When RbAuI3 (rubidium gold iodide) (C2/m) is calculated with revPBE+D3, the ΔH_f is -0.61 eV atom⁻¹. When CoMn2WO6 (cobalt manganese tungsten oxide) (P-1) is calculated with r²SCAN+U, the ΔH_f is -1.95 eV atom⁻¹. When Sc2FeRu2Rh3B2 (Pbam) is calculated with r2SCAN, the ΔH_f is -0.70 eV atom⁻¹. We ran PET-MAD (a learned potential that was trained on r²SCAN), at its own relaxed structure and not DFT's on AlB2-type TiB2 and found that its ΔH_f is -1.12 eV atom⁻¹. As measured, it has a formation enthalpy of -72 kcal/mol (298 K). We ran r2SCAN on LaAlN2 (lanthanum aluminum nitride) (I-42d) and found that its ΔH_f is -1.43 eV atom⁻¹. When Li4AlRuO6 (lithium aluminum ruthenium oxide) (C2) is calculated with r2SCAN, the ΔH_f is -2.20 eV atom⁻¹. We ran r2SCAN on V2Si (Pnma) and found that its ΔH_f is -0.54 eV atom⁻¹. We ran r2SCAN on Cs2SrV4O12 (cesium strontium vanadium oxide) (P4/mmm) and found that its ΔH_f is -2.70 eV atom⁻¹.